DFT results

Task: estimate the r²SCAN+U result for FeB4O7 (P2_1/m, #11) (T/K = 600).
Answer: median free path ℓ of the phonons that carry heat 6.8 nm, median group velocity v_g of the heat carriers 4.4 km s⁻¹ and median phonon lifetime (heat-carrying modes) 1.8 ps

Q: What does DFT-r2SCAN give for ordered Mg0.5Zn0.5O (I-42d, #122) (T/K = 600)?
A: The median free path ℓ of the phonons that carry heat is 51 nm, the median group velocity v_g of the heat carriers is 3.7 km s⁻¹ and the median phonon lifetime (heat-carrying modes) is 12 ps.

Task: estimate the DFT-r2SCAN result for Ba2CaTeO6 (Fm-3m, #225) (T/K = 600).
Answer: median free path ℓ of the phonons that carry heat 4.0 nm, median group velocity v_g of the heat carriers 3.0 km s⁻¹ and median phonon lifetime (heat-carrying modes) 1.8 ps

Task: estimate the r²SCAN+U result for SrCo2(AsO4)2 (R-3, #148) (T/K = 300).
Answer: median free path ℓ of the phonons that carry heat 1.2 nm, median group velocity v_g of the heat carriers 1.8 km s⁻¹ and median phonon lifetime (heat-carrying modes) 0.75 ps

Q: What does r²SCAN+rVV10 give for orthorhombic PdSe2 (T/K = 300)?
A: The median free path ℓ of the phonons that carry heat is 46 nm, the median group velocity v_g of the heat carriers is 2.2 km s⁻¹ and the median phonon lifetime (heat-carrying modes) is 20 ps.

Q: What does DFT-r2SCAN give for BaSeO3 (P2_1/m, #11) (T/K = 300)?
A: The median free path ℓ of the phonons that carry heat is 15 nm, the median group velocity v_g of the heat carriers is 2.1 km s⁻¹ and the median phonon lifetime (heat-carrying modes) is 6.5 ps.

Q: What does DFT-r2SCAN give for Sc2In4O9 (P-3c1, #165) (T/K = 600)?
A: The median free path ℓ of the phonons that carry heat is 47 nm, the median group velocity v_g of the heat carriers is 3.2 km s⁻¹ and the median phonon lifetime (heat-carrying modes) is 11 ps.